First-principles data

formula	symmetry	functional	remark	result
Cu2CdSiS4	C2/m	r²SCAN+rVV10	-	unit cell volume 629.1 Å³; number of formula units Z 4
Ge2S2TeSe	Pmc21	rev-vdW-DF2	-	volume of the conventional unit cell 274.7 Å³; number of formula units Z 2; volume per atom 22.89 Å³
CuAuCdO	Pmma	r2SCAN	-	unit cell volume (8 atoms) 128.2 Å³
Sb3AsTe3	R3m	r²SCAN+rVV10	-	volume of the conventional unit cell (hexagonal axes) 640.7 Å³; number of atoms in the cell 21
Ba4Hg3Ga	Pmm2	r2SCAN	-	unit cell volume 298.2 Å³; number of formula units Z 1
fluorite-type lanthanum dihydride	-	r2SCAN	-	unit-cell volume (12 atoms) 181.9 Å³; volume per atom 15.16 Å³
TaNbS5	Amm2	PBEsol	-	unit cell volume (Z = 2) 333.5 Å³
W2Pt2AlCu	P21/m	PBEsol	-	unit-cell volume 174.3 Å³; number of formula units Z 2; volume per atom 14.52 Å³
TiIn	P4/mmm	rSCAN	-	volume of the conventional unit cell 37.63 Å³; number of atoms in the cell 2
zinc aluminum selenide	I-42m	LDA	-	cell volume 321.6 Å³; number of atoms in the cell 14
Sc2OS	R-3m	r²SCAN-L	-	unit-cell volume (hexagonal axes) 170.7 Å³; number of atoms in the cell 12
Ga2AlPAs2	P3m1	MACE-MPA-0 (machine-learned potential)	-	conventional cell volume (Z = 1) 135.4 Å³; volume per atom 22.56 Å³
SnGe7	P3m1	LDA	-	volume of the conventional unit cell 191.7 Å³; number of formula units Z 1
Cd2GeSiN4	I-4	r²SCAN+D3(BJ)	-	conventional cell volume 196.1 Å³; number of formula units Z 2
Pb2GeSn	R-3m	PBEsol	-	cell volume V (hexagonal axes, 24 atoms) 836.1 Å³
RhZr2Te6	P-3m1	r2SCAN	-	cell volume 267.3 Å³; number of formula units Z 1
Pt2PdCoSi4	Pm	PBE	-	unit cell volume (8 atoms) 115.3 Å³
Ca2BeSi3	P6/mmm	r2SCAN	-	volume of the unit cell 234.8 Å³; number of formula units Z 2
silicon dioxide	C2/m	PBE	-	unit cell volume 223.7 Å³; number of atoms in the cell 24
TiNb3S6	Pmma	r²SCAN+rVV10	-	volume of the unit cell 716.8 Å³; number of formula units Z 4; volume per atom 17.92 Å³
BaSnP2	I-42d	r²SCAN+rVV10	-	unit-cell volume (16 atoms) 459.8 Å³
Mg4Co2Pd5Sb4	P-42m	r2SCAN	-	unit-cell volume (15 atoms) 261.8 Å³; volume per atom 17.45 Å³
Cs2(N3)Cl	P4/mbm	r²SCAN+rVV10	-	cell volume V 302.4 Å³; number of atoms in the cell 12; volume per atom 25.20 Å³
ZrPtSi2	Pmc21	rSCAN	-	conventional cell volume 132.7 Å³; number of atoms in the cell 8; volume per atom 16.58 Å³
Fr2BiCu3F11	Cm	r²SCAN+U	-	unit cell volume 597.0 Å³; number of formula units Z 2
chalcopyrite-type zinc silicon phosphide	-	r2SCAN	-	cell volume (16 atoms) 301.8 Å³
ordered SrPb2I5.5Br0.5	Pm	rVV10	-	unit cell volume (18 atoms) 770.9 Å³; volume per atom 42.83 Å³
Pd2P4S5O7	P1	r²SCANh	-	cell volume V 297.8 Å³; number of atoms in the cell 18
RuIrCu2Al2	Fmm2	r²SCAN+rVV10	-	unit cell volume (Z = 4) 320.8 Å³
MgIn2Se2Te2	C2	HSE06	-	cell volume 457.2 Å³; number of formula units Z 2
CsCuInP6O18	P-1	r2SCAN	-	unit cell volume (Z = 1) 397.2 Å³; volume per atom 14.71 Å³
MoW2Co	Ama2	HSE12s	doubtful	unit cell volume 240.4 Å³; number of atoms in the cell 16; volume per atom 15.02 Å³